WCu3Ac4O12 (R-3c, rhombohedral) | r2SCAN+U | unit cell volume (hexagonal axes, 120 atoms): 1583 Å³
CoPt3 (Pm-3m) | MS2 | volume of the unit cell: 56.76 Å³ | number of formula units Z: 1
Pb2ScTaO6 (Pmm2) | DFT-LDA | unit-cell volume: 131.0 Å³ | number of formula units Z: 1
Zn5Ni12La2 (R32, rhombohedral) | r²SCAN | unit cell volume (hexagonal axes): 764.4 Å³ | number of atoms in the cell: 57